First-principles data

Formula; Symmetry; Method; Result
Zr3GeN; Cmcm; r2SCAN; work of adhesion to Mg(0001) by r2SCAN 1.53 J/m²
Sc3MgO; P3m1; r2SCAN; "work of adhesion to Mg(0001) by r2SCAN 1.85 J/m²; wetting ratio with Mg(0001) by r2SCAN 1.52"